Simulation summary

With r2SCAN+rVV10, we obtain for CsYSe4 in P4/nbm (at 600 K) a lattice thermal conductivity within one 100 nm grain (a) of 0.88 W/(m K), a lattice thermal conductivity within one 100 nm grain (b) of 0.88 W/(m K) and a lattice thermal conductivity within one 100 nm grain (c) of 0.40 W/(m K). With Meep, on r2SCAN, we obtain for V₂Ru₃Si in Cmmm, no. 65 a contrast of the mask's dense lines of 92.0 % and a mask's difference in best focus between two pitches of 10.9 nm.